Formula & Symmetry & Case & Functional & Remark & Result \\
\hline
PbSnPoSe & R3m & - & r2SCAN+rVV10 & - & Pb–Se nearest-neighbor distance 3.01 Å; Sn–Se nearest-neighbor distance 3.11 Å; Sn–Po nearest-neighbor distance 3.15 Å \\
Tl$_{2}$CaBr$_{4}$ & Pbam & - & HSE & - & calculated minimum direct band gap 3.72 eV; calculated E$_{gap}$ with SO coupling 3.45 eV; calculated min. direct gap (incl. SOC) 3.45 eV \\
monoclinic CuNpCl5 & C2/c & - & r2SCAN+U+rVV10 & - & local magnetic moment on Cu -0.04 μ_B; local magnetic moment on Np 2.88 μ_B \\
Co2P2O7 & P21/c & - & HSE & - & high-frequency relative permittivity 3.07; refractive index n 1.75; optical anisotropy Δn 0.030; sub-bandgap reflectance 0.075; electronic polarizability α$_{e}$ 11.5 Å³ per formula unit \\
Ca$_{3}$Au$_{3}$In & Pnma & (101) facet, Ca-terminated, with Au$_{2}$In beneath & r²SCAN & - & WF 3.10 eV \\
Ni5MnSe8 & F-43m & - & r²SCAN & metallic, and in good metals electrons carry most of the heat & B/G ratio 2.86; v$_{l}$ 4.26 km/s; v$_{t}$ 2.08 km/s; mean sound velocity v$_{m}$ 2.34 km/s; Debye temperature 263 K; minimum lattice thermal conductivity 0.67 W/(m·K) \\
rhombohedral DyCu3S3 & R-3 & - & r²SCAN & - & ab-plane hole mass 0.52 m_e; m$_{h}$* along c 1.4 m_e \\
YAlF$_{6}$ & Fm$\bar{3}$m & - & GGA-PBEsol & - & ΔH$_{f}$ -3.84 eV atom⁻¹ \\